crystal & symmetry & functional & result \\
\hline
Ca4P & Pm-3m & r2SCAN+rVV10 & unscreened free-electron (Drude) plasma energy 1.53 eV; energy of the lowest-lying plasmon 6.74 eV; opaque-surface solar absorptance α$_{sol}$ 54 %; light transmittance τ$_v$ of a 10 nm layer 55 %; ⟨ε$_2$^inter⟩ (800–2500 nm) 21 \\
monoclinic La$_2$Ag$_3$Sn$_2$ & C2/m, #12 & r2SCAN & unscreened free-electron (Drude) plasma energy 3.31 eV; minimum principal-axis bare plasma energy ħω_p,min 2.56 eV; energy of the lowest-lying plasmon 11.85 eV; opaque-surface solar absorptance α$_{sol}$ 47 %; light transmittance τ$_v$ of a 10 nm layer 27 %; width of the hyperbolic frequency range 0.00 eV \\
hexagonal Sr$_2$Ca$_3$Ga$_5$Si$_5$ & P-6m2, #187 & r2SCAN & unscreened free-electron (Drude) plasma energy 3.38 eV; minimum principal-axis bare plasma energy ħω_p,min 2.36 eV; energy of the lowest-lying plasmon 13.33 eV; opaque-surface solar absorptance α$_{sol}$ 56 %; light transmittance τ$_v$ of a 10 nm layer 31 %; width of the hyperbolic frequency range 0.00 eV \\
tetragonal Ni$_4$Pt$_5$Zn & P4/mmm, #123 & r2SCAN & unscreened free-electron (Drude) plasma energy 6.19 eV; minimum principal-axis bare plasma energy ħω_p,min 5.16 eV; −ε$_1$/ε$_2$ at 633 nm 0.53; opaque-surface solar absorptance α$_{sol}$ 29 %; light transmittance τ$_v$ of a 10 nm layer 20 %; width of the hyperbolic frequency range 0.00 eV \\
orthorhombic LaAgAu & Pmma, #51 & r2SCAN & unscreened free-electron (Drude) plasma energy 4.23 eV; minimum principal-axis bare plasma energy ħω_p,min 3.77 eV; energy of the lowest-lying plasmon 11.04 eV; −ε$_1$/ε$_2$ at 633 nm 0.91; opaque-surface solar absorptance α$_{sol}$ 35 %; light transmittance τ$_v$ of a 10 nm layer 43 % \\
orthorhombic TaPd$_2$Au & Pmmm, #47 & r2SCAN & unscreened free-electron (Drude) plasma energy 5.56 eV; minimum principal-axis bare plasma energy ħω_p,min 5.16 eV; energy of the lowest-lying plasmon 10.06 eV; opaque-surface solar absorptance α$_{sol}$ 42 %; light transmittance τ$_v$ of a 10 nm layer 20 %; width of the hyperbolic frequency range 0.00 eV \\
monoclinic NiPt$_2$Ge$_3$ & C2/m, #12 & r2SCAN & unscreened free-electron (Drude) plasma energy 6.07 eV; minimum principal-axis bare plasma energy ħω_p,min 4.80 eV; energy of the lowest-lying plasmon 18.10 eV; −ε$_1$/ε$_2$ at 633 nm 0.39; opaque-surface solar absorptance α$_{sol}$ 34 %; light transmittance τ$_v$ of a 10 nm layer 29 % \\
tetragonal Pd$_2$NbGa & P4/mmm, #123 & r2SCAN & unscreened free-electron (Drude) plasma energy 5.90 eV; minimum principal-axis bare plasma energy ħω_p,min 5.38 eV; energy of the lowest-lying plasmon 12.38 eV; −ε$_1$/ε$_2$ at 633 nm 0.38; opaque-surface solar absorptance α$_{sol}$ 38 %; light transmittance τ$_v$ of a 10 nm layer 31 % \\